DFT results

Mg6ZnGa5 [No. 65] was studied in r²SCAN, where its unit cell volume (Z = 2) equals 437.5 Å³.

Mn2Fe3VO8 [No. 12] was studied in r2SCAN+U, where its unit cell volume (28 atoms) equals 406.0 Å³.

AlSc2In [No. 47] was studied in MACE-MPA-0 (machine-learned potential), where its unit cell volume equals 84.54 Å³ and its number of formula units Z equals 1.

defect chalcopyrite HgIn2Te4 [I-4] was studied in r2SCANh, where its unit cell volume (14 atoms) equals 504.6 Å³ and its volume per atom equals 36.04 Å³.

Mo2OS3 [No. 160] was studied in r²SCAN, where its unit cell volume (hexagonal axes) equals 636.8 Å³ and its number of atoms in the cell equals 36.

Within r²SCAN, LiMoN2 [No. 160] is found to have a unit cell volume (hexagonal axes, 12 atoms) of 115.9 Å³ and a volume per atom of 9.660 Å³.

Within HSEsol, SmBi2TiNbO9 [No. 4] is found to have a unit cell volume (28 atoms) of 357.3 Å³.

Within PBEsol, SbGa2P3 [Imm2] is found to have a unit cell volume (12 atoms) of 256.0 Å³.